When the (40$\bar{1}$) facet of monoclinic aluminum tantalate (AlTaO$_{4}$) in C2/m, #12 (terminated by 2 O over Ta, from the bulk band edges) is calculated with HSE06, the surface electron affinity is 2.73 eV.

When trigonal RbGeSbBr$_{6}$ in P312, #149 is calculated with LDA, the calculated lowest direct band-gap energy E$_{dir}$ is 2.554 eV.

When tetragonal TiVCu$_{4}$Zn$_{2}$ in P4/mmm, #123 is calculated with r²SCAN, the average volume per atom is 12.9 Å3/atom.

When orthorhombic hydrogen fluoride (HF) in Cmcm, #63 is calculated with r2SCAN+rVV10 shifted to the HSE06 gap, the long-wavelength limit of the optical refractive index n$_{∞}$ is 1.32, the high-frequency relative permittivity is 1.75, the index of refraction at 589 nm is 1.33, the long-wavelength birefringence is 0.101, the Δn(589 nm) is 0.102 and the Abbe's number is 140.

When Ba4SnTe5 in I4 is calculated with r2SCAN+rVV10, the shear modulus G is 17.2 GPa, the E is 43.7 GPa, the transverse contraction ratio is 0.27, the ρ$_{calc}$ is 5.23 g/cm³, the bulk modulus is 31.6 GPa and the universal anisotropy index (5G_V/G$_{R}$ + K$_{V}$/K$_{R}$ − 6) is 2.2.

We ran SevenNet-l3i5 (machine-learned potential) on a S-for-O substitution in tetragonal SrCu$_{2}$O$_{2}$ in I4$_{1}$/amd, #141 (1 of 20 replaced) and found that its ΔE$_{sub}$ is 1.78 eV.

When the monoclinic Ti$_{6}$C$_{5}$(001) surface in C2/m, #12 (terminated by half a layer of C over 3 Ti) is calculated with r²SCAN, the surface energy σ is 3.28 J m-2.

When Cm5O4(SeO3)2Br3 in C2/m is calculated with r²SCAN, the energy above the convex hull is 0.0 meV/atom, the E$_{coh}$ per atom is 5.40 eV atom⁻¹, the ρ$_{calc}$ is 8.26 g/cm³, the net magnetic moment is 0.00 μB per formula unit and the formation energy per atom including spin-orbit coupling is -2.560 eV atom⁻¹.

When the (10-11) surface of Ac2B15 in R-3m is calculated with r²SCAN, the surface energy σ is 2.01 J m-2.

When rhombohedral BaCa$_{2}$Mg$_{9}$ in R$\bar{3}$m, #166 is calculated with r²SCAN, the DOS at E$_{F}$ is 0.65 per eV per atom.

We ran GGA-PBEsol on trigonal Y$_{2}$CF$_{2}$ in P$\bar{3}$m1, #164 and found that its ΔH$_{f}$ is -2.47 eV atom⁻¹.

We ran r2SCAN+U on monoclinic MgCo$_{2}$(PO$_{4}$)$_{2}$ in C2/c, #15 and found that its occupation n_3d per Co atom is 7.2, its mean energy of the filled cobalt 3d states measured from the valence band edge is -2.91 eV, its occupation n_3p per P atom is 1.0, its mean energy of the filled phosphorus 3p states measured from the valence band edge is -5.98 eV, its occupation n_2p per O atom is 5.1 and its mean energy of the filled oxygen 2p states measured from the valence band edge is -3.82 eV.

When ZrCd2 in Fddd is calculated with OFR2, the DOS within ~0.2 eV of E$_{F}$ is 0.793 states/eV per atom.

When Ti6FeSi2 in P-62m is calculated with r²SCAN, the shortest Ti–Fe bond length is 2.38 Å and the shortest Ti–Si bond length is 2.67 Å.

When Zn3BeO4 in I-42m (at 600 K) is calculated with r²SCAN, the third-order force as a percentage of the second-order force for classical thermal displacements is 27, the four-phonon scattering as a percentage of all scattering of heat-carrying phonons is 12 and the percentage of lattice thermal conductivity from wave-like tunnelling is 4.

We ran DD-RSH-CAM on an interstitial H atom in perovskite barium zirconium sulfide and found that its charge-state transition level (+/0) referenced to the VBM is 1.99 eV and its charge-state transition level (+/0) under the CBM is 0.00 eV.